Simulation summary

PBEsol gives Sr6Cu2AuBi3 (Immm, #71) a unit cell volume of 720.8 Å³ and a number of formula units Z of 2. rev-vdW-DF2 predicts that Pt5PdTe12 (C2/m) has a unit cell volume (36 atoms) of 936.9 Å³. PBE+U gives Li3Mn2FeO6 (C2/m) a unit cell volume (Z = 2) of 226.3 Å³ and a volume per atom of 9.430 Å³. r2SCAN gives RuB2 (Pmmn, #59) a unit cell volume (6 atoms) of 53.87 Å³ and a volume per atom of 8.978 Å³. r2SCAN gives MgCdHg2Se4 (P4mm, #99) a unit cell volume of 184.3 Å³ and a number of formula units Z of 1. GFN1-xTB (tight binding) gives B4NPAs2 (Pmm2) a unit cell volume of 113.9 Å³ and a number of atoms in the cell of 8. r²SCAN+rVV10 predicts that Ba2La2Bi3 (P213, #198) has a unit cell volume of 1062 Å³ and a number of atoms in the cell of 28. r2SCAN predicts that ordered In0.625Ga0.375Bi (C2/m, #12) has a unit cell volume (32 atoms) of 925.6 Å³. PBEsol predicts that Cd7Se3Te4 (R3m, #160) has a unit cell volume (hexagonal axes, Z = 3) of 1326 Å³. MACE-MPA-0 (machine-learned potential) gives LaLuAl2O6 (P-3m1, #164) a unit cell volume of 124.8 Å³, a number of formula units Z of 1 and a volume per atom of 12.48 Å³. r2SCAN gives Rb2LiScF6 (Fm-3m, #225) a unit cell volume of 573.6 Å³ and a number of atoms in the cell of 40. EAM (force field) gives D022 Ni3Ta (I4/mmm) a unit cell volume (Z = 2) of 94.83 Å³.